Simulation summary

## FePtPd2 (P3m1)
v2-sregTM results
remark: another spin order may be lower
magnetic moment per formula unit: 3.80 μB

## tetragonal SnRh6Cr (P4/mmm)
r²SCAN results
remark: another spin order may be lower
magnetic moment: 1.11 μB per formula unit